amorphous SiO2, phosphorus replacing oxygen (PO), averaged over sites by HSE06 (remark: this method missed its lab check; a learned potential made the glass; HSE06 spreads holes too much in silica) => vertical level above valence band (charge +1 to 0) 5.47 eV, vertical level below conduction band (charge +1 to 0) 2.03 eV, vertical level above valence band (charge 0 to +1) 0.93 eV, vertical level below conduction band (charge 0 to +1) 6.56 eV, vertical level above valence band (charge 0 to -1) 5.95 eV, vertical level below conduction band (charge 0 to -1) 1.54 eV
AuBiAg2Cl6 (P1) by r2SCAN+rVV10 => mean Bader charge (Ag) 0.60 e, mean Bader charge (Bi) 1.74 e, mean Bader charge (Au) 0.36 e, mean Bader charge (Cl) -0.55 e
AgZr2C (R-3m) by r2SCAN => electrons per atom (filled shells, Zr 4d) 2.9, band centre from the Fermi level (filled shells, Zr 4d) -2.40 eV, electrons per atom (filled shells, Ag 4d) 9.8, band centre from the Fermi level (filled shells, Ag 4d) -4.79 eV, electrons per atom (filled shells, C 2p) 3.3, band centre from the Fermi level (filled shells, C 2p) -3.24 eV
Al4NP2As (P3m1), at p = 7.5 GPa by PBEsol => volume 17.1 Å³/atom